## orthorhombic Tl₂ThF₆ (Pccm)
DFT-r2SCAN results
cell volume V: 423.0 Å³
number of atoms in the cell: 18

## cubic LiNbCoGa (F4̄3m)
DFT-r2SCAN results
cell volume: 203.7 Å³
number of formula units Z: 4

## TaCoRhCu (Pmmm)
DFT-r2SCAN results
conventional cell volume: 52.24 Å³
number of formula units Z: 1
volume per atom: 13.06 Å³

## tetragonal AgCuHgPbTe₄ (I4̄)
DFT-PBEsol results
unit cell volume: 510.5 Å³
number of formula units Z: 2

## rhombohedral RaTiF₆ (R3̄m)
DFT-r2SCAN results
conventional cell volume (hexagonal axes): 362.1 Å³
number of atoms in the cell: 24

## AuScS2 (R-3m)
r²SCAN+rVV10 results
unit-cell volume (hexagonal axes): 268.3 Å³
number of formula units Z: 3

## monoclinic CuSiF₆·4H₂O (P2₁/c)
r²SCAN+U+rVV10 results
unit cell volume (Z = 2): 335.2 Å³

## monoclinic Ca₂Pd₂Ag (C2/c)
DFT-r2SCAN results
unit cell volume (Z = 4): 433.2 Å³

## LiBe4In4Al5Si6N20 (Pc)
DFT-r2SCAN results
unit-cell volume (80 atoms): 819.2 Å³

## Zn7(CN2)6(OH)F (Imm2)
r²SCAN+rVV10 results
cell volume V: 714.6 Å³
number of formula units Z: 2

## trigonal Zn₃In₂S₆ (P3m1)
r²SCAN0 results
unit cell volume (Z = 1): 235.8 Å³

## LaPt (Cmcm)
DFT-PBE results
unit cell volume: 204.6 Å³
number of atoms in the cell: 8

## trigonal Pb₂CoSe₂Te (P3m1)
vdW-DF-cx results
volume of the unit cell: 146.8 Å³
number of atoms in the cell: 6
volume per atom: 24.47 Å³

## monoclinic Co₂AsPS₂ (Pm)
DFT-PBEsol results
unit cell volume: 81.95 Å³
number of formula units Z: 1
volume per atom: 13.66 Å³

## tetragonal Ba₂Mn₃Sb₂O₂ (I4/mmm)
DFT-r2SCAN results
unit cell volume: 395.5 Å³
number of atoms in the cell: 18

## monoclinic Sc₃InAlN₅ (Cm)
DFT-PBEsol results
unit cell volume: 218.3 Å³
number of formula units Z: 2